Simulation summary

LDA predicts that TlCuTe (P4/nmm) (remark: doubtful: it relaxed to a cell whose proportions differ from the given one's by over 8%) has a unit-cell volume (Z = 2) of 138.1 Å³.

MACE-MPA-0 (machine-learned potential) gives BaB2SiS6 (P1) a volume of the conventional unit cell (Z = 1) of 195.1 Å³.